Compound, Space group, Method, Result
orthorhombic FeSeS, No. 31, PET-OMAD-S (machine-learned potential), bulk modulus 145 GPa
rhombohedral Li2SnBr6, No. 148, vdW-DF3-opt2, density 4.30 g/cm³; energy above competing phases -29 meV/atom
CuAu-ordered Ga0.5Al0.5As, -, PET-MAD-S 1.6 (machine-learned potential), volume 22.9 Å³/atom
orthorhombic LuHg3, No. 63, anisotropic Eliashberg theory in PBEsol, superconducting temperature by anisotropic Eliashberg theory 0.7 K